With r²SCAN+rVV10, we obtain for RbSbBr₆ [C2/c, monoclinic] a ΔH_f of -0.91 eV atom⁻¹.
Calculations on Pt6Au5Zn [P-6m2] (-1.6% biaxial strain in the (10-10) plane) with PET-MAD-S 1.6 (machine-learned potential) yield a strain energy of 6.404 meV/atom and a mean in-plane normal stress in the tension-positive convention of -4.052 GPa.
With r2SCAN, we obtain for a (010)-oriented CuGaSSe surface [Cc, monoclinic] (3.9 Å thick film) a surface electron affinity of 3.56 eV.
Calculations on Ca₃Y₂Ti₃O₁₂ [Ia3̄d, cubic] with r2SCAN yield an average volume per atom of 13.6 Å³ per atom.